First-principles data

Co3CuAl4Si2 (P-3m1) by DFT (r2SCAN) -> total spin moment 0.00 μB/formula unit
La2CoCuGa (P21/m) by DFT (r2SCAN) -> magnetic moment 0.00 μB per formula unit
Mn2PbAs2 (P-3m1) by r2SCAN+rVV10 -> M_tot per f.u. 0.00 μ_B
FePd3 (P4/mmm) by DFT-PBEsol (remark: not the ground state) -> net moment per formula unit 3.90 μB
YPtGe (Imm2) by DFT (r2SCAN) -> magnetic moment per formula unit 0.00 μB
MnFe2SiGe (Pmm2) by HSEsol (remark: another spin order may be lower) -> total spin moment 8.68 μB per formula unit
Li2Sr2W3O12 (R32) by hybrid DFT (HSE06) -> magnetic moment 0.00 μB per formula unit
YNi2Si2 (P4/nmm) by DFT (r2SCAN) -> total spin moment 0.00 μB per formula unit